{"formula": "Al₃Ag", "sg": "Pm3̄m", "xc": "DFT (PBE)", "volume of the conventional unit cell [Å³]": 67.80, "number of atoms in the cell": 4}
{"formula": "Mn₆Ge₂CN", "sg": "P4̄m2", "xc": "r2SCAN meta-GGA", "volume of the conventional unit cell (Z = 1) [Å³]": 128.5}
{"formula": "ZnHf₃", "sg": "P4/mmm", "xc": "HSE06 hybrid DFT", "volume of the conventional unit cell [Å³]": 82.49, "number of atoms in the cell": 4, "volume per atom [Å³]": 20.62}
{"formula": "MnCaBa₂Se₄", "sg": "P4/mmm", "xc": "r2SCAN meta-GGA", "volume of the conventional unit cell (Z = 1) [Å³]": 249.4, "volume per atom [Å³]": 31.18}